DFT results

[r2SCAN+D3(BJ)] Hf3S4SeTe (Cm), 2D slab, 1L: energy of cleavage = 0.31 J m⁻²
[r2SCAN+U] NaPu2F9 (Cc): n(Pu 6d) per atom summed over filled states = 1.1, centroid of the occupied Pu 6d PDOS (E_VBM = 0) = -3.56 eV, n(Pu 5f) per atom summed over filled states = 4.5, centroid of the occupied Pu 5f PDOS (E_VBM = 0) = -1.06 eV, n(F 2p) per atom summed over filled states = 5.5, centroid of the occupied F 2p PDOS (E_VBM = 0) = -2.40 eV
[r²SCAN] PbLuCuS3 (Cmcm): effective hole mass parallel to a = 0.96 mₑ, b-axis hole effective mass = 2.2 mₑ, effective hole mass along the crystallographic c axis = 2.9 mₑ
[r²SCAN] Ca3H5Cl (Cmcm): effective hole mass along the crystallographic c axis = 0.45 mₑ, effective hole mass parallel to a = 0.48 mₑ, b-axis hole effective mass = 36 mₑ
[r2SCAN with HSE06 band edges] Mg5CdS6 (C2/m), vacant S site (Va_S), Wyckoff position 8j (0.24, 0.17, 0.25) (remark: further charges may be stable): zero-phonon line (ZPL) for electron capture at q = +1 = 1.55 eV, relaxation energy for electron capture in charge state +1 = 1.30 eV, mean phonon energy ħω for electron capture at q = +1 = 18 meV, S (Huang–Rhys, lower bound) for e⁻ capture at q = +1 = 72.5, classical electron capture barrier ΔEb (initial charge +1) = 0.01 eV
[r2SCAN+rVV10] Sr2ZrO4 (Pbam), (010) surface, 10.2 Å film: surface ionisation energy = 4.59 eV
[r2SCAN with independent particles and HSE06's gap] Ca2TaMoO6 (P21/c): spread in the absorption edge across light polarizations = 0.23 eV, high-frequency dielectric constant ε∞ in the independent-particle approximation = 5.10, theoretical maximum solar cell efficiency for a film 30 nm thick = 2.71 %, linear absorption coefficient at a wavelength of 589 nm = 0.00 per μm
[GFN1-xTB (tight binding)] ordered Si0.5Sn0.5 (P3m1), -2.25% biaxial strain in (0001), no Poisson relaxation: strain-induced change in total energy = 12.24 meV per atom, average of the two in-plane principal stresses (tension taken as positive) = -3.360 GPa
[r2SCAN+rVV10] Sn6Te5S (C2/m): B0 = 48 GPa
[r²SCAN] SrSnF6 (P312), +5.4% shear strain between [11-20] and [1-100]: lowest Γ-point phonon frequency excluding acoustic modes (imaginary reported as negative) = 48.62 cm^-1, mean high-frequency relative permittivity = 1.975, mean long-wavelength refractive index = 1.405
[r2SCAN+U] LaMo3(BO3)4 (R32): Curie-Weiss temperature θCW = -52 K
[r²SCAN] La2AlN3 (C2/c): wavenumber of the most intense Raman band = 231 cm^-1, area percentage of the strongest Raman peak = 21, differential Raman cross section per unit volume of the strongest line = 490 ×10⁻⁹ per cm per sr, total Raman efficiency S_tot = 2400 ×10⁻⁹ per cm per sr, average high-frequency dielectric constant ε∞ = 7.31
[r²SCAN] WRuNiSi3 (R3m): ΔHf = -0.16 eV atom⁻¹
[r²SCAN] Mg5HfIn6 (Immm): average Mg Bader charge = 1.44 e, average Hf Bader charge = 0.70 e, average In Bader charge = -1.32 e
[r²SCAN] V11W2 (R-3m): DOS at EF with SOC = 0.59 per eV per atom, cohesive energy including spin-orbit coupling = 5.06 eV atom⁻¹
[HSE] zincblende gallium monophosphide (F-43m), H interstitial defect paired with a H interstitial defect (H_i–H_i) (remark: shallow levels aren't counted): q (only stable state) = 0 e